Simulation summary

r²SCAN predicts that Si on the Hf site next to a missing O atom in monoclinic hafnium(IV) oxide [No. 14] (remark: some electrons of Si_Hf–v_O(-4) may be the host's own) has a metastable transition level above valence band (-3/-4) of 4.33 eV. HSE06 gives Mg on the Ti site next to Mg on the Ti site in rutile titanium(IV) oxide [No. 136] (remark: sensitive to the host's soft mode) a metastable transition level above valence band (-1/-2) of 0.63 eV, a metastable transition level below conduction band (-1/-2) of 2.75 eV, a metastable transition level above valence band (-2/-3) of 0.74 eV and a metastable transition level below conduction band (-2/-3) of 2.65 eV. r²SCAN predicts that Mg on In's site next to a vacancy of In in zinc-blende InP [F-43m] (remark: Mg_In–v_In can rearrange into a lower defect) has a metastable transition level above valence band (-1/-2) of 0.71 eV and a metastable transition level above valence band (-2/-3) of 0.59 eV. r²SCAN gives Ba on Zr's site in monoclinic ZrO2 [P21/c] a metastable transition level above valence band (-1/-2) of 0.82 eV. r²SCAN predicts that C on the O site next to Hf on the Ga site in beta-gallium sesquioxide [No. 12] (remark: the host may rearrange around C_O–Hf_Ga(+3)) has a metastable transition level above valence band (+4/+3) of 0.88 eV. HSE06 predicts that a Si antisite on the N site next to a Si antisite on the N site in β-trisilicon tetranitride [No. 176] has a metastable transition level above valence band (+2/+1) of 1.54 eV, a metastable transition level below conduction band (+2/+1) of 4.24 eV, a metastable transition level above valence band (+1/0) of 0.86 eV, a metastable transition level below conduction band (+1/0) of 4.91 eV, a metastable transition level above valence band (0/-1) of 5.39 eV and a metastable transition level below conduction band (0/-1) of 0.38 eV. r²SCAN gives F on the C site next to N on the C site in 4H-carborundum (remark: F_C–N_C(+4) may not be converged) a metastable transition level above valence band (+4/+3) of 0.37 eV. HSE06 gives C on the O site in bixbyite diindium trioxide (remark: C_O(+6) may not be converged) a metastable transition level above valence band (+6/+5) of 1.45 eV and a metastable transition level below conduction band (+6/+5) of 1.16 eV.